Calculated properties

monoclinic Cs2TlCu2Cl6 (space group C2/m)
functional: r²SCAN+U+rVV10
L* value: 30
CIELAB a* (+ red, − green): 8
CIELAB b*: -5
chroma in the CIE L*a*b* colour space: 10

monoclinic EuH2P2O7 (space group C2/c)
functional: r²SCAN+U
mean atomic spin moment of europium including its induced spin density: 7 μ_B

Li4SrIn8 (space group I4/mmm)
functional: r²SCAN
Drude plasma energy ħΩ_p: 4.73 eV
square root of the mean-square Fermi velocity: 7.29 ×10⁵ m/s
bulk resistivity × electron mean free path: 17.8 ×10⁻¹⁶ Ω m²
minimum plasma frequency: 4.10 eV
largest intraband plasma frequency: 5.79 eV
product of resistivity and electron mean free path along the most favourable axis: 13.3 ×10⁻¹⁶ Ω m²

hexagonal La2PdCuGe2 (space group P-6m2), (11-20) face, 8.6 Å thick layer
functional: LDA
density of states N(E) averaged over approximately EF ± 0.2 eV: 0.862 states/eV per atom

rhombohedral La6WO12 (space group R-3), (21-34) face, top layer 2 O, then La6WO8, from the bulk band edges
functional: HSE06
CBM depth below vacuum: 1.14 eV

chalcopyrite zinc germanium diarsenide, CB electrons
functional: r²SCAN + SOC
remark: The undoped crystal's own electrons and holes change the coefficient by 10 μV/K or more up to 10¹⁸ per cm³ at 900 K, and the second set's often at heavier doping and lower temperature too. Those values hang on the gap, and on giving electrons and holes the same relaxation time. r2SCAN usually makes a gap too narrow. HSE06 gives these bands a gap of 0.96 eV
maximum PF/τ at 300 K: 11 ×10¹⁰ W/(m K² s)
maximum PF/τ at 600 K: 39 ×10¹⁰ W/(m K² s)
maximum PF/τ at 900 K: 74 ×10¹⁰ W/(m K² s)

RuBrCl6 (space group C2/c)
functional: r²SCAN+rVV10
net magnetization: 0.00 μB/atom

β-trisilicon tetranitride, substitutional B on the Si site neighboring substitutional Mg on the Si site
functional: PBE0
ε(0/2-) − Ev: 1.45 eV
ε(2-/3-) − Ev: 3.03 eV

tetragonal LaAu3In4 (space group P4/mmm), neutral In interstitial, supercell size: 32 atoms, reference: pure elements
functional: r²SCAN
defect formation energy: 1.29 eV

triclinic C19H13BrO3S (space group P-1)
functional: r²SCAN+rVV10
volume: 10.1 Å3/atom

triclinic ordered In0.5Ga0.5VO4 (space group P-1), SL with (m, n) = (2, 2)
functional: r²SCAN
E_f: -2.29 eV atom⁻¹

monoclinic calcium monoaluminate (space group P2_1/m), Al on the Ca site
functional: r²SCAN with HSE06 band edges
emission FWHM at 300 K for hole capture in charge state 0: 0.83 eV

monoclinic SnSiSe3 (space group P2_1/c), substitutional Al on the Si site
functional: HSE06
remark: further charges may be stable
ε(0/-) − Ev: 0.16 eV
Ec − ε(0/-): 2.05 eV

Ga2TeSe4 (space group I4/m), I on Se's site
functional: r²SCAN+rVV10 with HSE06 band edges
remark: further charges may be stable
ε(+/0) − Ev: 1.58 eV
Ec − ε(+/0): 0.62 eV

monoclinic Ni5Pt2 (space group C2/m)
functional: r²SCAN
per-atom electron population of the occupied Ni(3d) states: 8.8
normalized first moment of the occupied Ni 3d projected density of states about EF: -2.20 eV
per-atom electron population of the occupied Pt(5d) states: 9.0
normalized first moment of the occupied Pt 5d projected density of states about EF: -3.95 eV

orthorhombic Cu2GeO3 (space group Amm2)
functional: HSE06
net magnetization: 0.00 μB/atom

lithium niobite (LiNbO2)
functional: r²SCAN
E_f: -2.61 eV atom⁻¹

tetragonal ZnGa2S4 (100) with a cubic HfW2 (100) overlayer
functional: r²SCAN+rVV10
remark: this method failed a lab check: work of separation
ideal work of separation: 3.34 J/m2

monoclinic C10H22Cl4Se2Sn (space group C2/c)
functional: r²SCAN+rVV10
avg. Bader vol. (Sn): 13.8 Å3
avg. Bader vol. (C): 9.1 Å3
avg. Bader vol. (H): 6.5 Å3
avg. Bader vol. (Se): 25.2 Å3
avg. Bader vol. (Cl): 31.8 Å3

tetragonal Mg2Pd2Pt4B (space group I4/mmm)
functional: r²SCAN
avg. Bader vol. (Mg): 5.4 Å3
avg. Bader vol. (Pd): 17.3 Å3
avg. Bader vol. (Pt): 20.2 Å3
avg. Bader vol. (B): 5.0 Å3

monoclinic LiLa2TcO6 (space group P2_1/c)
functional: r²SCAN
mean atomic spin moment of technetium including its induced spin density: 2 μ_B

orthorhombic Ag2ScF5 (space group Pnma)
functional: r²SCAN
effective hole mass parallel to b: 3.4 m0
hole mass along the a-axis: 31 m0

C14H6Cl2CuN2O8 (space group P-1)
functional: HSE06
max. abs. magnetic moment per Cu atom (within atomic spheres): 0.75 μ_B

monoclinic W3VN4 (space group Pm)
functional: PBEsol
lowest q = 0 optical phonon frequency ν_opt (minus sign if imaginary): 98.74 cm-1